Computed values

r2SCAN with HSE06 band edges gives a Si substitutional on N (SiN) in CaCuN (space group P4$_2$/mmc) (optimal growth conditions for forming the defect) (remark: further charges may be stable) a ΔE$_f$(q = 0) with the Fermi energy at the VBM of 6.04 eV and a ΔE$_f$(q = -1) with the Fermi energy at the VBM of 7.12 eV.